Simulation summary

Ag2ZnF8 in P21/c was studied in r2SCAN, where its effective mass of holes in the b direction equals 1.9 m0, its valence-band hole effective mass at an angle of 12° to a equals 10 m0 and its mh* (12° from c*) equals 40 m0.
Cs7Au5H2 in Immm was studied in r2SCAN, where its interband imaginary permittivity ε″ at 0.5 eV equals 13, its interband imaginary permittivity ε″ at 0.75 eV equals 7.8, its interband imaginary permittivity ε″ at 1 eV equals 7.1, its interband imaginary permittivity ε″ at 1.25 eV equals 2.8, its interband imaginary permittivity ε″ at 1.5 eV equals 1.8 and its interband imaginary permittivity ε″ at 2 eV equals 1.3.
Au(Si) in amorphous Si42.86N57.14 (at.%) (site-to-site average) was studied in HSE06 (remark: this method failed its lab check in oxides; a learned potential made the glass), where its transition level ε(0/1-) measured from the VBM equals 0.96 eV, its transition level ε(0/1-) measured down from the CBM equals 3.25 eV, its transition level ε(1-/2-) measured from the VBM equals 2.26 eV, its transition level ε(1-/2-) measured down from the CBM equals 1.95 eV, its transition level ε(2-/3-) measured from the VBM equals 2.54 eV and its transition level ε(2-/3-) measured down from the CBM equals 1.67 eV.
Within r2SCAN, AgZn2F6 in P42/mnm is found to have a first-order pressure coefficient of the electronic gap of 6.8 meV/GPa, a calculated hydrostatic deformation potential of the gap (dE_g/dlnV) of -0.75 eV, a calculated slope of the minimum direct gap vs. ln(V/V0) of -0.79 eV, a logarithmic derivative of the magnetic moment with respect to volume of 0.09 and a bulk modulus of 109 GPa.
Within r2SCAN, LHO in Cmc21 is found to have an electron Fröhlich coupling constant of 5.05, an electron polaron binding energy of 322 meV and a mean LO phonon frequency ωLO of 60 meV.
Sc3MgN in Pm was studied in r2SCAN, where its closest Sc–N contact distance equals 2.20 angstrom, its shortest Sc–Sc distance equals 3.05 angstrom and its closest Sc–Mg contact distance equals 3.19 angstrom.
Pb4SSe2Te in Cmmm was studied in r2SCAN, where its frequency of the lowest Γ-point optical mode (negative values denote imaginary frequencies) equals 15.93 cm⁻¹.
Holes in LiBa2B5O10 in P21/m was studied in r2SCAN + SOC (remark: The holes are so heavy that they may hop rather than move in bands, which the calculation assumes), where its thermoelectric power (TEP) at 900 K with doping of 1e+18 per cubic centimetre equals 803 μV/K, its thermoelectric power (TEP) at 900 K with doping of 1e+19 per cubic centimetre equals 605 μV/K, its thermoelectric power (TEP) at 900 K with doping of 1e+20 per cubic centimetre equals 406 μV/K and its thermoelectric power (TEP) at 900 K with doping of 1e+21 per cubic centimetre equals 210 μV/K.
AlNi7 in P2/m was studied in r2SCAN, where its E_f equals -0.2 eV atom⁻¹.
Sc2MoRu3 in Cmmm was studied in r2SCAN, where its interband imaginary permittivity ε″ at 0.5 eV equals 38, its interband imaginary permittivity ε″ at 0.75 eV equals 35, its interband imaginary permittivity ε″ at 1 eV equals 33, its interband imaginary permittivity ε″ at 1.25 eV equals 29, its interband imaginary permittivity ε″ at 1.5 eV equals 34 and its interband imaginary permittivity ε″ at 2 eV equals 36.
CaPdF4 in P21/c was studied in r2SCAN (remark: has imaginary modes; without LO-TO splitting), where its top zone-centre optical mode equals 418 cm⁻¹.
dizirconium carbide in P-3m1 (with the lattice vectors of Nb2C) was studied in r2SCAN, where its DOS within ~0.2 eV of EF equals 0.650 states/eV per atom and its average vF equals 3.372 10⁵ m/s.
GaSn2Bi in Fm-3m was studied in r2SCAN+rVV10, where its volume per atom equals 26 Å3/atom.
Within r2SCAN + SOC, holes in Sr2ZnO3 in Pnma is found to have a maximum power factor divided by relaxation time at 300 K of 9.4 ×10¹⁰ W/(m K² s) and a maximum power factor divided by relaxation time at 900 K of 21 ×10¹⁰ W/(m K² s).
CuVO4 in Imma was studied in HSE06 + SOC, where its Seebeck coefficient S (undoped, DOS scattering, 900 K) equals 730 μV/K.
Within r2SCAN, TiGe2O6 in C2/c is found to have a calculated smallest direct band-gap energy Eg,dir of 3.87 eV.
CoSi2 deposited on AlGaSb2 (001) was studied in r2SCAN with HSE06 band edges (remark: this method failed a lab check: a barrier's change between two contacts on one III–V crystal; this method failed a lab check: a barrier's change between two nitrides or other such compounds on Si or Ge), where its Schottky barrier to the conduction band equals 0.488 eV and its Schottky barrier to the valence band equals 0.359 eV.
eitelite Na2Mg(CO3)2 was studied in r2SCAN, where its E_f equals -2.0 eV atom⁻¹.
CsTl2NbBr8 in P2/m was studied in HSE06, where its calculated bandgap equals 1.2 eV.
Hf6FeSn2 in P-62m was studied in r2SCAN, where its total DOS at the Fermi energy calculated with SOC equals 0.76 per eV per atom.
Within PBEsol, neutral Au(Zn) (10-fold site) in CaAu2Zn5 in Immm (24-atom host supercell) is found to have a DOS within ~0.4 eV of EF of 0.377 states/eV per atom.
CsNp(SO4)2 in P21/c was studied in r2SCAN, where its valence-band separation Ev1 − Ev2 within the VBM spin channel equals 0.00 eV and its energy separation between the spin-up and spin-down valence-band maxima equals 2.94 eV.
Al2SbO6 in P42/mnm was studied in r2SCAN, where its number of electrons in occupied 3p states per Al atom equals 0.6, its DOS-weighted average of E − EF over occupied Al 3p states equals -3.78 eV, its number of electrons in occupied 5s states per Sb atom equals 0.7, its DOS-weighted average of E − EF over occupied Sb 5s states equals -8.07 eV, its number of electrons in occupied 5p states per Sb atom equals 1.1 and its DOS-weighted average of E − EF over occupied Sb 5p states equals -4.65 eV.
N-type conduction in elpasolite Cs2NaErF6 was studied in HSE06, where its maximum power factor divided by relaxation time at 300 K equals 2.8 ×10¹⁰ W/(m K² s), its maximum power factor divided by relaxation time at 600 K equals 7.8 ×10¹⁰ W/(m K² s) and its maximum power factor divided by relaxation time at 900 K equals 14 ×10¹⁰ W/(m K² s).